a thermal average over PBEsol's bands (fitted to HSE06's, with spin-orbit coupling) run on chalcopyrite ZnSiAs2 (I-42d) finished: electrons' conductivity mass on HSE06's bands = 0.353 mₑ